Simulation summary

SrCu2Ag3 (No. 191) by r2SCAN meta-GGA -> volume 19 Å³ per atom
Li4Pb (I4/m) by r2SCAN+rVV10 -> net magnetic moment 0.0 μB per atom
CaSnCl6 (R-3) by r2SCAN meta-GGA -> bulk modulus 23 GPa
pyrite-type lead dioxide (No. 205) by vdW-DF-cx -> density 10.11 g/cm³, energy above competing phases 19 meV/atom, states at Fermi level 0.07 per eV per atom [observed: PbO2 (phase not stated): density = 9375 kg/m³ (tetragonal)]
ThPa3C4 (No. 123) by r2SCAN+rVV10 -> volume 17 Å³ per atom
BaIr2Si2 (No. 14), isolated As impurity by r2SCAN meta-GGA (remark: it replaces Si; with a chemical potential of -1.85 eV for the replaced atom) -> heat of solution from its element -1.35 eV
C12H12N2O4 (No. 9) by r2SCAN+rVV10 -> energy above hull 196 meV/atom, cohesive energy 5.03 eV/atom, density 1.52 g/cm³
crystalline Mo3HfN4 on amorphous HfSiO4 with 2 O/nm² between them by r2SCAN meta-GGA (remark: a learned potential made the glass) -> work function of the parted electrode 4.825 eV, unrelaxed work of separation 2.543 J/m²
orthorhombic lithium indium diselenide, point defect V_Se, 4a site at (0.08, 0.63, 0.38) by r2SCAN+rVV10 with HSE06 band edges -> unpaired electrons (charge +2) 0.00, unpaired electrons (charge 0) 0.00, unpaired electrons (charge -1) 1, unpaired electrons (charge -2) 0.00
LiPtGa (No. 194), using the ZrPtGa cell parameters by r2SCAN meta-GGA -> density of states within about 0.2 eV of the Fermi level 0.329 states/eV per atom
spinel LiCrGeO4 (No. 74) by r2SCAN+U -> largest spin moment within a sphere 2.44 μB, mean spin splitting in the top 1 eV of filled states 0.022 eV, mean spin splitting in the bottom 1 eV of empty states 0.13 eV, best other order less best altermagnet -0.1 meV per magnetic atom
Ta2Co3Cu (No. 166) by AM05 -> density of states within about 0.2 eV of the Fermi level 1.064 states/eV per atom
ordered Ba1.5Sr0.5Ge (No. 72) by r2SCAN + SOC (remark: The undoped crystal's own electrons and holes change the coefficient by 10 μV/K or more up to 10¹⁹ per cm³ at 300 K, up to 10¹⁹ at 600 K and up to 10²⁰ at 900 K, and the second set's often at heavier doping and lower temperature too. Those values, of which some even have their sign reversed, hang on the gap, and on giving electrons and holes the same relaxation time. r2SCAN usually makes a gap too narrow. HSE06 gives these bands a gap of 0.24 eV) -> undoped Seebeck coefficient (a, 300 K) -126 μV/K, undoped Seebeck coefficient (a, 600 K) -54 μV/K, undoped Seebeck coefficient (a, 900 K) -14 μV/K, undoped Seebeck coefficient (b, 300 K) 62 μV/K, undoped Seebeck coefficient (b, 600 K) 89 μV/K, undoped Seebeck coefficient (b, 900 K) 50 μV/K
Y4Pt4GaSn (No. 83) by GGA-PBEsol -> volume 21 Å³ per atom
TiGeO4 (No. 82) by vdW-DF2 -> volume 21 Å³ per atom
Ag3SbO4 (No. 76) by evGW0 -> theoretical band gap 1.3 eV
YSiB (P-6m2) by r2SCAN meta-GGA -> plasma frequency 3.66 eV, rms Fermi velocity 7.08 ×10⁵ m/s, resistivity times mean free path 27.7 ×10⁻¹⁶ Ω m², lowest plasma frequency 3.59 eV, highest plasma frequency 3.70 eV, resistivity times mean free path along best axis 26.8 ×10⁻¹⁶ Ω m²
MgP2 (No. 64) by r2SCAN meta-GGA -> elastic constant (C44) 44.2 GPa, elastic constant (C55) 48.8 GPa, elastic constant (C66) 37.9 GPa
ordered Ba0.25Sr0.25Ca0.5S2 (No. 89) by SCAN (remark: doubtful: it includes the strain energy of another functional's geometry) -> formation energy -1.6 eV per atom
Sc2Mn5 (P-1) by r2SCAN meta-GGA -> volume 17 Å³ per atom
(001)-oriented LiVSi2O6 pyroxene surface, slab thickness = 9.9 Å by GGA-PBEsol -> work function 4.9 eV
FeSiB (No. 12) by r2SCAN meta-GGA -> net magnetic moment 0.0 μB per atom
InGa2N2As (No. 156) by GGA-PBEsol -> elastic constant C33 215.0 GPa, elastic constant C44 34.95 GPa, Poisson's ratio (Hill average) 0.338, Vickers hardness (empirical estimate) 5.986 GPa, longitudinal speed of sound in a polycrystal 5.142 km/s, transverse speed of sound in a polycrystal 2.545 km/s
ThCr2Si2-type BaRu2As2 by PET-OMAD-S (machine-learned potential) (remark: without LO-TO splitting) -> highest zone-center phonon frequency 277 cm⁻¹
cubic Ni3B7O13I boracite by r2SCAN+U and HSE06 -> largest longitudinal e 2.95 C/m², largest longitudinal d 21.1 pC/N, largest shear d 36.5 pC/N, size of hydrostatic d 0.0 pC/N, largest longitudinal g 69.9 mV m/N, largest thickness coupling k2 13.6 %
Ti2Ru3As2 (No. 160) by r2SCAN + SOC (remark: The undoped crystal's own electrons and holes change the coefficient by 10 μV/K or more up to 10¹⁸ per cm³ at 600 K and up to 10¹⁹ at 900 K, and the second set's often at heavier doping and lower temperature too. Those values hang on the gap, and on giving electrons and holes the same relaxation time. r2SCAN usually makes a gap too narrow. HSE06 gives these bands a gap of 0.86 eV) -> undoped carriers of each sign (300 K) 9.4e+14 per cm³, undoped carriers of each sign (600 K) 6.8e+17 per cm³, undoped carriers of each sign (900 K) 9.6e+18 per cm³
ordered Mg0.5Zn0.5Te (No. 26) by r2SCAN and r2SCAN+rVV10 (remark: signs depend on the cell's orientation) -> electrons' part of the Pockels coefficient (r33) -2.78 pm/V, electrons' part of the Pockels coefficient (r23) 1.24 pm/V, electrons' part of the Pockels coefficient (r42) 1.20 pm/V, electrons' part of the Pockels coefficient (r13) 1.07 pm/V, electrons' part of the Pockels coefficient (r51) 1.06 pm/V
tetragonal cadmium germanium arsenide (101)/tetragonal cadmium silicon arsenide (101), lattice match 2 by r2SCAN+rVV10 -> work of separation 1.49 J/m², shortest distance across 2.35 Å, interface dipole -0.02 eV
Hf4IrAu (No. 123) by r2SCAN meta-GGA -> lattice constant a 3.244 Å, lattice constant c 11.14 Å, density 15.62 g/cm³, mean distance to the nearest neighbour 2.896 Å, mean distance from Au to its 12 nearest neighbours 3.057 Å
Sr2Zn3InSn4 (No. 115) by r2SCAN meta-GGA -> bulk modulus 50 GPa
Cd3Zn4O7 (R3m) by r2SCAN meta-GGA -> lowest optical phonon at the zone centre (negative if imaginary) 19.55 cm⁻¹
TiTa3C4 (Pm-3m) by r2SCAN+DMFT at 600 K with a fixed double counting, paramagnetic -> paramagnet's gap by DMFT 0.0 eV, mass enhancement by DMFT 1.03, electronic heat capacity coefficient γ by DMFT, per formula unit 5.4 mJ/(mol K²), largest instantaneous local moment along one axis by DMFT 1.48 μB, paramagnet's largest lasting local moment along one axis by DMFT 0.01 μB